| Crystal | Symmetry | Functional | Result |
|---|---|---|---|
| B1 yttrium(III) phosphide | - | MACE-MPA-0 (machine-learned potential) | volume of the unit cell (Z = 4) 182.2 Å³ |
| ScAu4In | Cmmm | r2SCAN | volume of the unit cell 221.7 Å³; number of atoms in the cell 12; volume per atom 18.48 Å³ |
| InRuO4 | P21/c | r2SCAN | volume of the unit cell (12 atoms) 140.6 Å³ |
| CoCu$_3$Ti$_3$Al | C222 | EAM (force field) | volume of the unit cell (Z = 2) 232.8 Å³ |
| VAu4 | I4/m | SevenNet-l3i5 (machine-learned potential) | volume of the unit cell 173.5 Å³; number of formula units Z 2 |
| ZrTi2NbN4 | P4mm | MACE-MPA-0 (machine-learned potential) | volume of the unit cell 85.82 Å³; number of formula units Z 1 |
| MnRuIr$_6$ | P$\bar{6}$m2 | r2SCAN | volume of the unit cell (Z = 1) 112.0 Å³ |
| Sc2Zr10Ga4C7Br | P63/mmc | r2SCAN | volume of the unit cell 783.8 Å³; number of atoms in the cell 48 |
| Pb$_2$NbTiO$_6$ | Pmm2 | MACE-MPA-0 (machine-learned potential) | volume of the unit cell 136.8 Å³; number of atoms in the cell 10 |
| Lu$_2$Ge$_2$Se$_5$ | P$\bar{3}$m1 | r²SCAN+D4 | volume of the unit cell 226.1 Å³; number of formula units Z 1; volume per atom 25.12 Å³ |
| Ag$_2$S$_3$ | Fdd2 | r²SCAN+rVV10 | volume of the unit cell 892.8 Å³; number of atoms in the cell 40 |
| Al$_2$InP$_3$ | P6$_3$22 | PBEsol | volume of the unit cell (12 atoms) 211.3 Å³ |
| U3Si | I4/mmm | r2SCAN | volume of the unit cell 302.8 Å³; number of atoms in the cell 16 |
| AuTl$_8$ | I4/mmm | r2SCAN | volume of the unit cell (18 atoms) 521.6 Å³ |
| Cs3BiF6 | P42/m | r2SCAN | volume of the unit cell 575.0 Å³; number of formula units Z 2 |
| HfSn3O8 | Cmmm | PET-MAD-S 1.6+D3(BJ) (machine-learned potential) | volume of the unit cell 291.0 Å³; number of formula units Z 2 |
| CdS | P63mc | Stillinger-Weber (force field) | volume of the unit cell 794.6 Å³; number of atoms in the cell 32 |
| AlBiO$_3$ | C2/m | SevenNet-0 (machine-learned potential) | volume of the unit cell (20 atoms) 249.4 Å³ |
| CeMnCo$_4$ | F$\bar{4}$3m | r2SCAN | volume of the unit cell (24 atoms) 336.5 Å³ |
| TaMoRu2Au2 | Amm2 | r2SCAN | volume of the unit cell 192.4 Å³; number of formula units Z 2 |
| Li3PaSe4 | I4/mmm | r²SCAN+rVV10 | volume of the unit cell (16 atoms) 343.7 Å³ |
| ThSnTe$_3$ | Pnma | r²SCAN+rVV10 | volume of the unit cell 682.6 Å³; number of formula units Z 4; volume per atom 34.13 Å³ |
| ordered InTe$_{0.25}$Se$_{0.25}$S$_{0.5}$ | Cm | PBEsol+D3(BJ) | volume of the unit cell (16 atoms) 449.5 Å³; volume per atom 28.10 Å³ |
| La15MoO16Se3S8Cl | Pm | r2SCAN | volume of the unit cell 904.2 Å³; number of atoms in the cell 44 |
| CsBe3SeI5 | C2221 | r²SCAN+rVV10 | volume of the unit cell 1360 Å³; number of formula units Z 4 |
| Mg2ZnSi2 | P2/c | r2SCAN | volume of the unit cell (10 atoms) 189.8 Å³ |
| TlTmSnBr$_6$ | P312 | r²SCAN+rVV10 | volume of the unit cell 324.1 Å³; number of atoms in the cell 9; volume per atom 36.01 Å³ |
| BaCaBiBr | R-3m | r2SCAN | volume of the unit cell (hexagonal axes, Z = 6) 956.8 Å³ |
| InGa$_2$AlSb$_4$ | Pmm2 | r2SCAN | volume of the unit cell 244.1 Å³; number of formula units Z 1 |
| YNi2Al3 | P6/mmm | PBE | volume of the unit cell (Z = 3) 287.8 Å³ |
| NbVNi$_6$ | P$\bar{6}$m2 | r2SCAN | volume of the unit cell (Z = 1) 91.77 Å³ |
| Na$_2$LiAsSe$_4$ | I$\bar{4}$ | PBEsol | volume of the unit cell 400.8 Å³; number of atoms in the cell 16; volume per atom 25.05 Å³ |